With r2SCAN+rVV10, we obtain for Rb3CrNp3Se8 (space group R-3m) a ħω_p of 0.96 eV, an RMS Fermi velocity of 2.50 ×10⁵ m/s, a ρ0λ product of 137 ×10⁻¹⁶ Ω m², a minimum unscreened plasma frequency of 0.05 eV, a maximum plasma frequency of 1.17 eV and a resistivity × MFP along the best axis of 91.1 ×10⁻¹⁶ Ω m².
Calculations on ZnSrAs2 (space group Pnma, No. 62) with r2SCAN yield a ħω_p of 1.02 eV, an RMS Fermi velocity of 4.01 ×10⁵ m/s, a ρ0λ product of 288 ×10⁻¹⁶ Ω m², a minimum unscreened plasma frequency of 0.28 eV, a maximum plasma frequency of 1.55 eV and a resistivity × MFP along the best axis of 155 ×10⁻¹⁶ Ω m².
Calculations on AlY3N (space group Cmcm, No. 63) with r2SCAN yield a ħω_p of 2.24 eV, an RMS Fermi velocity of 3.45 ×10⁵ m/s, a ρ0λ product of 41.9 ×10⁻¹⁶ Ω m², a minimum unscreened plasma frequency of 0.75 eV, a maximum plasma frequency of 3.71 eV and a resistivity × MFP along the best axis of 16.7 ×10⁻¹⁶ Ω m².
Calculations on C15 TiFe2 (space group Fd-3m) with r2SCAN yield a ħω_p of 4.00 eV, an RMS Fermi velocity of 3.30 ×10⁵ m/s, a ρ0λ product of 11.1 ×10⁻¹⁶ Ω m² and a degree of spin polarization of the current of 14 %.
Calculations on Nb2MoFe (space group P4/mmm) with r2SCAN yield a ħω_p of 5.83 eV, an RMS Fermi velocity of 5.25 ×10⁵ m/s, a ρ0λ product of 8.43 ×10⁻¹⁶ Ω m², a minimum unscreened plasma frequency of 5.79 eV, a maximum plasma frequency of 5.92 eV and a resistivity × MFP along the best axis of 8.41 ×10⁻¹⁶ Ω m².
Calculations on Cu2Ni15Ca2 (space group R-3m, No. 166) with r2SCAN yield a ħω_p of 3.50 eV, an RMS Fermi velocity of 2.45 ×10⁵ m/s, a ρ0λ product of 14.3 ×10⁻¹⁶ Ω m², a minimum unscreened plasma frequency of 3.47 eV, a maximum plasma frequency of 3.51 eV and a resistivity × MFP along the best axis of 14.1 ×10⁻¹⁶ Ω m².
With r2SCAN, we obtain for ScSbSe (space group P4/nmm, No. 129) a ħω_p of 5.07 eV, an RMS Fermi velocity of 7.58 ×10⁵ m/s, a ρ0λ product of 15.4 ×10⁻¹⁶ Ω m², a minimum unscreened plasma frequency of 1.32 eV, a maximum plasma frequency of 6.14 eV and a resistivity × MFP along the best axis of 10.6 ×10⁻¹⁶ Ω m².
Calculations on TaTe3 (space group P2_1/m, No. 11) with r2SCAN+rVV10 yield a ħω_p of 3.32 eV, an RMS Fermi velocity of 6.80 ×10⁵ m/s, a ρ0λ product of 32.5 ×10⁻¹⁶ Ω m², a minimum unscreened plasma frequency of 0.70 eV, a maximum plasma frequency of 5.26 eV and a resistivity × MFP along the best axis of 14.2 ×10⁻¹⁶ Ω m².
Calculations on SnPd4Ba2As3 (space group P-4m2, No. 115) with r2SCAN yield a ħω_p of 3.94 eV, an RMS Fermi velocity of 4.94 ×10⁵ m/s, a ρ0λ product of 16.3 ×10⁻¹⁶ Ω m², a minimum unscreened plasma frequency of 2.42 eV, a maximum plasma frequency of 4.51 eV and a resistivity × MFP along the best axis of 12.8 ×10⁻¹⁶ Ω m².
With r2SCAN, we obtain for CuZn3 (space group Cmcm) a ħω_p of 8.73 eV, an RMS Fermi velocity of 13.6 ×10⁵ m/s, a ρ0λ product of 8.98 ×10⁻¹⁶ Ω m², a minimum unscreened plasma frequency of 8.62 eV, a maximum plasma frequency of 8.80 eV and a resistivity × MFP along the best axis of 8.75 ×10⁻¹⁶ Ω m².
Calculations on ZnTi8C4 (space group C2/m, No. 12) with r2SCAN yield a ħω_p of 2.60 eV, an RMS Fermi velocity of 2.46 ×10⁵ m/s, a ρ0λ product of 19.1 ×10⁻¹⁶ Ω m², a minimum unscreened plasma frequency of 2.14 eV, a maximum plasma frequency of 3.33 eV and a resistivity × MFP along the best axis of 12.4 ×10⁻¹⁶ Ω m².
With r2SCAN, we obtain for Ni2ScGe2Si (space group I4/mmm, No. 139) a ħω_p of 4.46 eV, an RMS Fermi velocity of 4.94 ×10⁵ m/s, a ρ0λ product of 12.9 ×10⁻¹⁶ Ω m², a minimum unscreened plasma frequency of 3.74 eV, a maximum plasma frequency of 4.78 eV and a resistivity × MFP along the best axis of 11.1 ×10⁻¹⁶ Ω m².
With r2SCAN+rVV10, we obtain for Ag2CdSnSe4 (space group Pm) a ħω_p of 0.35 eV, an RMS Fermi velocity of 1.88 ×10⁵ m/s, a ρ0λ product of 830 ×10⁻¹⁶ Ω m², a minimum unscreened plasma frequency of 0.28 eV, a maximum plasma frequency of 0.44 eV and a resistivity × MFP along the best axis of 505 ×10⁻¹⁶ Ω m².
With r2SCAN, we obtain for Au10Pd2Sr (space group Fmmm, No. 69) a ħω_p of 4.79 eV, an RMS Fermi velocity of 7.46 ×10⁵ m/s, a ρ0λ product of 17.0 ×10⁻¹⁶ Ω m², a minimum unscreened plasma frequency of 4.15 eV, a maximum plasma frequency of 5.17 eV and a resistivity × MFP along the best axis of 15.1 ×10⁻¹⁶ Ω m².
With r2SCAN, we obtain for Rh2YSi2 (space group P4/nmm, No. 129) a ħω_p of 4.35 eV, an RMS Fermi velocity of 4.70 ×10⁵ m/s, a ρ0λ product of 13.2 ×10⁻¹⁶ Ω m², a minimum unscreened plasma frequency of 2.95 eV, a maximum plasma frequency of 4.90 eV and a resistivity × MFP along the best axis of 10.8 ×10⁻¹⁶ Ω m².
With r2SCAN, we obtain for InAgIrLa2 (space group P2_1/m, No. 11) a ħω_p of 2.55 eV, an RMS Fermi velocity of 3.12 ×10⁵ m/s, a ρ0λ product of 25.8 ×10⁻¹⁶ Ω m², a minimum unscreened plasma frequency of 1.99 eV, a maximum plasma frequency of 3.22 eV and a resistivity × MFP along the best axis of 17.9 ×10⁻¹⁶ Ω m².